Simulation summary

hybrid DFT (HSE06) gives the F_O–Ti_Ga center in monoclinic gallium(III) oxide a binding energy E_b (Fermi level at the host's own trapped hole's level, positive = bound) of -0.61 eV, a binding energy E_b (E_F at midgap, positive = bound) of -0.61 eV, a binding energy E_b (E_F at the CBM, positive = bound) of 0.05 eV and a binding energy E_b (neutral pair from neutral constituents, positive = bound) of 0.05 eV.

DFT (r2SCAN) gives the Mg_B–Vac_B center in h-boron nitride [P6₃/mmc, #194] (remark: Mg_B–v_B(-4) may not be converged; Mg_B–v_B can rearrange into a lower defect; v_B(-3) may not be converged; v_B can rearrange into a lower defect) a binding energy E_b (Mg_B⁻¹ + Vac_B⁻³ → (Mg_B-Vac_B)⁻⁴, positive = bound) of 0.35 eV.

hybrid DFT (HSE06) gives the C_As–Vac_Al center in aluminum arsenide (remark: C_As–v_Al can rearrange into a lower defect; v_Al can rearrange into a lower defect) a binding energy E_b (E_F at midgap, positive = bound) of -0.50 eV and a binding energy E_b (E_F at the CBM, positive = bound) of -1.47 eV.

DFT (r2SCAN) gives the B_Si–Cuᵢ center in silicon a binding energy E_b (B_Si⁻¹ + Cuᵢ⁺¹ → (B_Si-Cuᵢ)⁰, positive = bound) of 0.52 eV.